We ran DFT-HSE06 on orthorhombic Mg₄LaCePtCu (Amm2) (remark: another spin order may be lower) and found that its net magnetic moment is 1.09 μB per formula unit. We ran DFT-r2SCAN on CuZn2GaS4 (I-42m) and found that its total spin moment is 0.00 μB per formula unit.